Computed values

When NiCrCaP2 (space group I-4m2) is calculated with r²SCAN, the conventional cell volume is 163.4 Å³ and the number of atoms in the cell is 10.
When VW3O8 (space group Pmmm) is calculated with PBEsol, the conventional cell volume is 258.0 Å³ and the number of atoms in the cell is 24.
We ran BEEF-vdW on InHg7S6Cl5 (space group P-1) and found that its conventional cell volume (38 atoms) is 1096 Å³.
We ran PET-OMat-S+D3(BJ) (machine-learned potential) on Ba3Al2WO9 (space group P-3m1) and found that its conventional cell volume is 189.3 Å³, its number of atoms in the cell is 15 and its volume per atom is 12.62 Å³.
We ran EAM (force field) on TiAg (space group P4/nmm) and found that its conventional cell volume is 70.81 Å³ and its number of formula units Z is 2.
When Pd5Pt2Cu5 (space group C2/m) is calculated with r²SCAN, the conventional cell volume (24 atoms) is 328.1 Å³ and the volume per atom is 13.67 Å³.
We ran r2SCAN+rVV10 on NiGe2 (space group Pnnm) and found that its conventional cell volume is 90.93 Å³ and its number of atoms in the cell is 6.
When AlMo4S8 (space group F-43m) is calculated with PET-OMat-S (machine-learned potential), the conventional cell volume is 940.4 Å³ and the number of atoms in the cell is 52.
We ran PBEsol on InNdOS (space group P4/nmm) and found that its conventional cell volume is 156.6 Å³, its number of formula units Z is 2 and its volume per atom is 19.57 Å³.
We ran HSEsol on PdCu2Cl4 (space group C2) and found that its conventional cell volume is 316.8 Å³, its number of formula units Z is 2 and its volume per atom is 22.63 Å³.
We ran r²SCAN on half-Heusler PbAuEr and found that its conventional cell volume is 305.9 Å³ and its number of atoms in the cell is 12.
When U2N2Te (space group I4/mmm) is calculated with PBEsol+D3(BJ)-ATM, the conventional cell volume (Z = 2) is 175.1 Å³.
When Tl3PbBr5 (space group P41) is calculated with r2SCAN+rVV10, the conventional cell volume (36 atoms) is 1158 Å³.
We ran PBEsol on Ga2RuCa (space group R-3m) and found that its conventional cell volume (hexagonal axes, Z = 3) is 234.8 Å³.
We ran r2SCAN+U+rVV10 on TlCuCoCl6 (space group P1) and found that its conventional cell volume is 425.7 Å³ and its number of atoms in the cell is 18.
When Cr6ZrSi6 (space group P6/mmm) is calculated with PBE, the conventional cell volume (Z = 1) is 169.8 Å³.